Computed values

r²SCAN with HSE06 band edges gives a N-on-Ga antisite in ordered In₀.₂₅Ga₀.₇₅N in Cm (at (0.5, 0, 0.5), Wyckoff 2a) (remark: further charges may be stable) a spectral width of the emission at T = 300 K (e⁻ capture, initial q = +2) of 0.41 eV.